r2SCAN predicts that monoclinic Zn2Sn2AsP3 (C2, monoclinic) has a C_v(50 K) of 52.8 J/(mol K), a C_v(100 K) of 108.0 J/(mol K), a C_v(200 K) of 163.2 J/(mol K), a C_v(298 K) of 180.8 J/(mol K), a C_v(600 K) of 194.4 J/(mol K) and a C_v(1000 K) of 197.6 J/(mol K).
r2SCAN gives monoclinic InPO4·2H2O a C_v(50 K) of 26 J/(mol K), a C_v(100 K) of 66 J/(mol K), a C_v(200 K) of 122 J/(mol K), a C_v(298 K) of 162 J/(mol K), a C_v(600 K) of 222 J/(mol K) and a C_v(1000 K) of 253 J/(mol K).
r2SCAN predicts that monoclinic Cs3(HSeO4)(SeO4) (P21/m, monoclinic) has a C_v(50 K) of 113 J/(mol K), a C_v(100 K) of 167 J/(mol K), a C_v(200 K) of 223 J/(mol K), a C_v(298 K) of 258 J/(mol K), a C_v(600 K) of 309 J/(mol K) and a C_v(1000 K) of 330 J/(mol K).
r2SCAN+U predicts that Na4CoTeO6 (P2/c) has a C_v(50 K) of 30 J/(mol K), a C_v(100 K) of 97 J/(mol K), a C_v(200 K) of 193 J/(mol K), a C_v(298 K) of 239 J/(mol K), a C_v(600 K) of 282 J/(mol K) and a C_v(1000 K) of 293 J/(mol K).
r2SCAN+U predicts that rhombohedral Ag3CrF6 (R-3c, rhombohedral) has a C_v(50 K) of 81 J/(mol K), a C_v(100 K) of 140 J/(mol K), a C_v(200 K) of 198 J/(mol K), a C_v(298 K) of 221 J/(mol K), a C_v(600 K) of 241 J/(mol K) and a C_v(1000 K) of 246 J/(mol K).
r2SCAN gives tetragonal Rb2PdH4 (P42/mnm, tetragonal) a C_v(50 K) of 53.2 J/(mol K), a C_v(100 K) of 70.7 J/(mol K), a C_v(200 K) of 90.3 J/(mol K), a C_v(298 K) of 106.4 J/(mol K), a C_v(600 K) of 138.6 J/(mol K) and a C_v(1000 K) of 156.8 J/(mol K).
r2SCAN gives SrAs2O6 (P-31m) a C_v(50 K) of 20.7 J/(mol K), a C_v(100 K) of 55.8 J/(mol K), a C_v(200 K) of 117.0 J/(mol K), a C_v(298 K) of 156.6 J/(mol K), a C_v(600 K) of 202.5 J/(mol K) and a C_v(1000 K) of 216.0 J/(mol K).
r2SCAN predicts that K2PbO3 (P63/mcm) has a C_v(50 K) of 29.4 J/(mol K), a C_v(100 K) of 69.0 J/(mol K), a C_v(200 K) of 113.4 J/(mol K), a C_v(298 K) of 130.8 J/(mol K), a C_v(600 K) of 144.6 J/(mol K) and a C_v(1000 K) of 147.6 J/(mol K).
r2SCAN+rVV10 gives tetragonal TlSe a C_v(50 K) of 30.8 J/(mol K), a C_v(100 K) of 42.4 J/(mol K), a C_v(200 K) of 47.8 J/(mol K), a C_v(298 K) of 48.8 J/(mol K), a C_v(600 K) of 49.6 J/(mol K) and a C_v(1000 K) of 49.8 J/(mol K). When it is measured, the heat capacity is 50.1 J/(mol K) (α, 298.15 K).
r2SCAN gives BaVF7 (P21/m) a C_v(50 K) of 51.3 J/(mol K), a C_v(100 K) of 92.7 J/(mol K), a C_v(200 K) of 152.1 J/(mol K), a C_v(298 K) of 182.7 J/(mol K), a C_v(600 K) of 212.4 J/(mol K) and a C_v(1000 K) of 219.6 J/(mol K).
r2SCAN predicts that K4Al3Si3O12Cl sodalite has a C_v(50 K) of 78 J/(mol K), a C_v(100 K) of 191 J/(mol K), a C_v(200 K) of 324 J/(mol K), a C_v(298 K) of 402 J/(mol K), a C_v(600 K) of 508 J/(mol K) and a C_v(1000 K) of 547 J/(mol K).
r2SCAN predicts that orthorhombic AuP (Imma, orthorhombic) has a C_v(50 K) of 19.0 J/(mol K), a C_v(100 K) of 27.8 J/(mol K), a C_v(200 K) of 38.6 J/(mol K), a C_v(298 K) of 43.6 J/(mol K), a C_v(600 K) of 48.2 J/(mol K) and a C_v(1000 K) of 49.2 J/(mol K).
r2SCAN predicts that RuSbAs (Pmn21) has a C_v(50 K) of 15.3 J/(mol K), a C_v(100 K) of 43.2 J/(mol K), a C_v(200 K) of 64.2 J/(mol K), a C_v(298 K) of 69.6 J/(mol K), a C_v(600 K) of 73.5 J/(mol K) and a C_v(1000 K) of 74.4 J/(mol K).
r2SCAN predicts that cubic MgTiIrGa (F-43m, cubic) has a C_v(50 K) of 28.8 J/(mol K), a C_v(100 K) of 56.8 J/(mol K), a C_v(200 K) of 83.2 J/(mol K), a C_v(298 K) of 91.6 J/(mol K), a C_v(600 K) of 97.6 J/(mol K) and a C_v(1000 K) of 98.8 J/(mol K).
r2SCAN predicts that SrScSi4N7 (P63mc) has a C_v(50 K) of 18 J/(mol K), a C_v(100 K) of 61 J/(mol K), a C_v(200 K) of 140 J/(mol K), a C_v(298 K) of 198 J/(mol K), a C_v(600 K) of 278 J/(mol K) and a C_v(1000 K) of 306 J/(mol K).
r2SCAN gives monoclinic Gd2Si2O7 (P21/c, monoclinic) a C_v(50 K) of 34 J/(mol K), a C_v(100 K) of 82 J/(mol K), a C_v(200 K) of 150 J/(mol K), a C_v(298 K) of 190 J/(mol K), a C_v(600 K) of 243 J/(mol K) and a C_v(1000 K) of 262 J/(mol K).
r2SCAN gives rhombohedral Sr6CdHf(BO3)6 (R-3, rhombohedral) a C_v(50 K) of 115 J/(mol K), a C_v(100 K) of 278 J/(mol K), a C_v(200 K) of 451 J/(mol K), a C_v(298 K) of 547 J/(mol K), a C_v(600 K) of 691 J/(mol K) and a C_v(1000 K) of 752 J/(mol K).
r2SCAN predicts that SrSnSi3O9 (P-6c2) has a C_v(50 K) of 35 J/(mol K), a C_v(100 K) of 92 J/(mol K), a C_v(200 K) of 175 J/(mol K), a C_v(298 K) of 228 J/(mol K), a C_v(600 K) of 302 J/(mol K) and a C_v(1000 K) of 330 J/(mol K).
r2SCAN+U predicts that orthorhombic Cr3BO6 (Pnma, orthorhombic) has a C_v(50 K) of 7 J/(mol K), a C_v(100 K) of 38 J/(mol K), a C_v(200 K) of 110 J/(mol K), a C_v(298 K) of 159 J/(mol K), a C_v(600 K) of 218 J/(mol K) and a C_v(1000 K) of 237 J/(mol K).
r2SCAN gives K2BeF4 (Pnma) a C_v(50 K) of 42.7 J/(mol K), a C_v(100 K) of 85.4 J/(mol K), a C_v(200 K) of 123.9 J/(mol K), a C_v(298 K) of 142.1 J/(mol K), a C_v(600 K) of 163.1 J/(mol K) and a C_v(1000 K) of 170.1 J/(mol K).
r2SCAN gives Zn(OH)2 (P212121) a C_v(50 K) of 13.5 J/(mol K), a C_v(100 K) of 30.0 J/(mol K), a C_v(200 K) of 53.0 J/(mol K), a C_v(298 K) of 68.5 J/(mol K), a C_v(600 K) of 92.5 J/(mol K) and a C_v(1000 K) of 104.5 J/(mol K). Experimentally, Zn(OH)2 (P212121) has a heat capacity of 17.3 cal/(mol K) (298 K).
r2SCAN predicts that cubic AlH3 (Fd-3m, cubic) has a C_v(50 K) of 3.2 J/(mol K), a C_v(100 K) of 10.8 J/(mol K), a C_v(200 K) of 25.2 J/(mol K), a C_v(298 K) of 38.0 J/(mol K), a C_v(600 K) of 66.4 J/(mol K) and a C_v(1000 K) of 83.2 J/(mol K). As measured, AlH3 (R-3c) has a heat capacity of 40.2 J/(mol K) (single crystal, 298 K).
r2SCAN predicts that hexagonal CaNb4O11 (P6322, hexagonal) has a C_v(50 K) of 42 J/(mol K), a C_v(100 K) of 122 J/(mol K), a C_v(200 K) of 240 J/(mol K), a C_v(298 K) of 302 J/(mol K), a C_v(600 K) of 368 J/(mol K) and a C_v(1000 K) of 387 J/(mol K).
r2SCAN+U predicts that orthorhombic Mn2(AsO4)(OH) (Pnnm, orthorhombic) has a C_v(50 K) of 28.8 J/(mol K), a C_v(100 K) of 72.0 J/(mol K), a C_v(200 K) of 128.7 J/(mol K), a C_v(298 K) of 160.2 J/(mol K), a C_v(600 K) of 197.1 J/(mol K) and a C_v(1000 K) of 209.7 J/(mol K).